DFT results

According to PBE0, Cr3Si-type V3Ge has a V spin moment of 1.26 μB.

According to the study of a defect (r2SCAN, against HSE06's band edges), a H(i) center in tetragonal Cu2ZnHfTe4 (space group No. 82) has a defect formation energy E_f (EF at midgap, most favorable chemical potentials) of 1.43 eV.

According to r2SCAN+U, K2Zn4Mn2Si4O15 (space group Imm2) has a square root of the a-axis mean-square displacement of K at 298 K of 0.140 Å, a √⟨u_b²⟩ of K at 298 K of 0.103 Å, a root mean square atomic displacement (K, ∥ c, 298 K) of 0.151 Å, a square root of the a-axis mean-square displacement of Zn at 298 K of 0.088 Å, a √⟨u_b²⟩ of Zn at 298 K of 0.083 Å and a root mean square atomic displacement (Zn, ∥ c, 298 K) of 0.087 Å.

According to r2SCAN+rVV10, tetragonal Cu2MnGaTe4 (space group No. 121) has a bulk modulus B0 of 54 GPa.